Calculated properties

When wurtzite CdS (P63mc) is calculated with Stillinger-Weber (force field), the unit cell volume (Z = 2) is 99.33 Å³ and the volume per atom is 24.83 Å³. We ran PET-OMat-S (machine-learned potential) on RbMoTeO6 (P312) and found that its unit cell volume is 158.6 Å³ and its number of formula units Z is 1. We ran DFT-r2SCAN on BaMg3TiN4 (Cm) and found that its unit cell volume is 250.7 Å³ and its number of atoms in the cell is 18. We ran PET-OMat-S (machine-learned potential) on Au3Ag3In2 (Pmmm) and found that its unit cell volume is 151.5 Å³ and its number of formula units Z is 1. When CrW3Cu4Al4 (I4mm) is calculated with BEEF-vdW, the unit cell volume is 340.2 Å³ and the number of formula units Z is 2. We ran DFT-r2SCAN on Cu2SeS (P-4m2) and found that its unit cell volume is 74.44 Å³, its number of formula units Z is 1 and its volume per atom is 18.61 Å³. We ran DFT-r2SCAN on double perovskite Ca2FeOsO6 and found that its unit cell volume (20 atoms) is 226.8 Å³. We ran DFT-r2SCAN on Os2SiGe (P21) and found that its unit cell volume is 113.3 Å³ and its number of formula units Z is 2. We ran DFT-r2SCAN on BaSrCeHfO6 (P-1) and found that its unit cell volume is 307.2 Å³ and its number of formula units Z is 2. We ran PET-OMat-S (machine-learned potential) on BaGa5 (P6/mmm) and found that its unit cell volume (6 atoms) is 141.2 Å³. When Fr5HCl4 (I4/m) is calculated with DFT-r2SCAN, the unit cell volume (20 atoms) is 880.1 Å³. When LaMg3 (Fm-3m) is calculated with DFT-r2SCAN, the unit cell volume is 421.9 Å³ and the number of atoms in the cell is 16. We ran DFT-r2SCAN on MgMoO4 (P21/c) and found that its unit cell volume (24 atoms) is 640.5 Å³. When Ba2SrIn (P4/mmm) is calculated with PET-OMat-S (machine-learned potential), the unit cell volume is 198.9 Å³, the number of atoms in the cell is 4 and the volume per atom is 49.73 Å³. We ran SCAN on NaNbN2 (R-3m) and found that its unit cell volume (hexagonal axes, Z = 3) is 141.9 Å³. We ran SevenNet-l3i5 (machine-learned potential) on Mo3PdSe8 (R-3) and found that its unit cell volume (hexagonal axes, Z = 3) is 727.6 Å³.